Simulation summary

| formula | space group | experiment | method | static dielectric constant |
|---|---|---|---|---|
| trigonal CuYTe2 | P3m1, #156 | - | r2SCAN and r2SCAN+rVV10 | 16.6 |
| monoclinic KS3 | P21/c, #14 | - | r2SCAN and r2SCAN+rVV10 | 6.5 |
| monoclinic Bi2Te2Se | P21/m, #11 | - | r2SCAN and r2SCAN+rVV10 | 101.0 |
| zabuyelite (Li2CO3) | C2/c, #15 | static permittivity = 4.9 (291 K, at 0.2 MHz) | BLYP | 5.5 |